Simulation summary

Compound  Symmetry  Method  Result
dolerophanite (Cu2O(SO4))  -  r2SCAN+U  conventional cell volume 381.8 Å³; number of atoms in the cell 32
cubic Ni6BBi2  Fm-3m, no. 225  PBEsol  unit cell volume 460.8 Å³; number of atoms in the cell 36
tetragonal LiZr2NbIn2  P4/mmm, no. 123  PBEsol  unit cell volume 120.6 Å³; number of atoms in the cell 6
monoclinic BaSrI4  P21/m, no. 11  r2SCAN+rVV10  conventional cell volume 481.6 Å³; number of formula units Z 2; volume per atom 40.13 Å³
cubic Li28Te17  I-43m, no. 217  HSE06  cell volume 2159 Å³; number of formula units Z 2
monoclinic BaSrLaBiO6  Cm, no. 8  SevenNet-0 (machine-learned potential)  unit cell volume (Z = 2) 341.4 Å³
AgHgInTe3  Cm  LDA  unit cell volume (Z = 2) 386.7 Å³
rhombohedral ordered Rb2S0.5Te0.5  R-3m, no. 166  PET-OMat-S (machine-learned potential)  unit-cell volume (hexagonal axes) 833.6 Å³; number of atoms in the cell 18; volume per atom 46.31 Å³